Simulation summary

monoclinic AgTcF5 in C2/c, monoclinic
functional: r²SCAN
unit cell volume (Z = 4): 436.8 Å³

tetragonal NiCo2AgAl2 in P-4m2, tetragonal
functional: SevenNet-0 (machine-learned potential)
unit cell volume (Z = 2): 190.2 Å³

orthorhombic ZnIn2Se2S2 in Cmm2, orthorhombic
functional: vdW-DF
conventional cell volume: 394.9 Å³
number of atoms in the cell: 14

TiNbC in P3m1
functional: r²SCAN
conventional cell volume (3 atoms): 40.62 Å³
volume per atom: 13.54 Å³

rhombohedral ScSbCo2O6 in R3, rhombohedral
functional: r²SCAN
remark: not the ground state
volume of the unit cell (hexagonal axes): 331.3 Å³
number of atoms in the cell: 30

Hf3B4C in P63/mmc
functional: r²SCAN
unit-cell volume: 168.6 Å³
number of formula units Z: 2

rhombohedral YSc2In2N5 in R-3m, rhombohedral
functional: GGA-PBEsol
conventional cell volume (hexagonal axes, 30 atoms): 369.6 Å³

Cs2CaI4 in I4/mmm
functional: GGA-PBEsol
volume of the conventional unit cell (14 atoms): 688.8 Å³

monoclinic Ni3ZrO5 in Pc, monoclinic
functional: r²SCAN+U
cell volume: 753.1 Å³
number of atoms in the cell: 72

GeSn6C in P3m1
functional: HSE
cell volume: 227.6 Å³
number of formula units Z: 1

cubic PdAl2 in Fm-3m, cubic
functional: rSCAN
unit cell volume: 205.2 Å³
number of atoms in the cell: 12
volume per atom: 17.10 Å³

rutile HfO2 in P42/mnm
functional: B3LYP
unit cell volume (Z = 2): 77.10 Å³

tetragonal Ba4PuO5 in I4, tetragonal
functional: r²SCAN
unit-cell volume: 401.0 Å³
number of atoms in the cell: 20
volume per atom: 20.05 Å³

monoclinic Al6As5P in Cm, monoclinic
functional: GGA-PBEsol
volume of the unit cell (Z = 2): 539.6 Å³

monoclinic calcium monophosphide in C2/m, monoclinic
functional: PET-OMat-S (machine-learned potential)
unit cell volume: 182.0 Å³
number of atoms in the cell: 8

tetragonal zinc carbodiimide in I-42d, tetragonal
functional: PET-OMAD-S+D3(BJ) (machine-learned potential)
unit cell volume: 404.3 Å³
number of formula units Z: 8

hexagonal Mg5Y in P6/mmm, hexagonal
functional: r²SCAN
volume of the conventional unit cell: 149.3 Å³
number of formula units Z: 1

monoclinic Ba3ScNp2O9 in Cm, monoclinic
functional: r²SCAN
unit cell volume: 479.1 Å³
number of atoms in the cell: 30

ilmenite-type ZnSnO3 in R-3
functional: HSE
unit cell volume (hexagonal axes, 30 atoms): 342.6 Å³

monoclinic MoNiB2 in P21/m, monoclinic
functional: r²SCAN
volume of the conventional unit cell: 73.38 Å³
number of atoms in the cell: 8

rhombohedral silver indium diselenide in R-3m, rhombohedral
functional: r²SCAN+D4
conventional cell volume (hexagonal axes): 267.0 Å³
number of formula units Z: 3

rocksalt barium sulphide
functional: PET-OMat-S (machine-learned potential)
volume of the unit cell: 269.3 Å³
number of atoms in the cell: 8

orthorhombic Na2CaZn3As4 in Imm2, orthorhombic
functional: r²SCAN+rVV10
volume of the unit cell (Z = 4): 806.8 Å³
volume per atom: 20.17 Å³

InBiCr2O6 in R3
functional: GGA-PBE
conventional cell volume (hexagonal axes, Z = 3): 367.3 Å³

tetragonal HfTi2InC in P4/mmm, tetragonal
functional: r²SCAN+SOC
unit cell volume (5 atoms): 80.99 Å³

tetragonal Ba5Rh2Pd2Ge4H5F in I-4m2, tetragonal
functional: GGA-PBEsol
unit cell volume: 764.2 Å³
number of formula units Z: 2

monoclinic Na3Sn4S8 in C2/m, monoclinic
functional: r²SCAN+rVV10
unit-cell volume: 667.8 Å³
number of formula units Z: 2

monoclinic GdAu3O6 in C2/c, monoclinic
functional: r²SCAN
volume of the unit cell: 1100 Å³
number of atoms in the cell: 80

monoclinic Mg2Hf2Pt4SbAs3 in C2, monoclinic
functional: r²SCAN
volume of the unit cell: 470.7 Å³
number of formula units Z: 2

Pt2CdZnGa2 in P4/nmm
functional: r²SCAN
unit-cell volume: 220.1 Å³
number of atoms in the cell: 12

orthorhombic BaSrIr2 in Pmc21, orthorhombic
functional: GGA-PBEsol
cell volume: 226.5 Å³
number of formula units Z: 2
volume per atom: 28.31 Å³

monoclinic SrLuO4 in Cm, monoclinic
functional: GGA-PBEsol
cell volume (Z = 2): 167.2 Å³
volume per atom: 13.93 Å³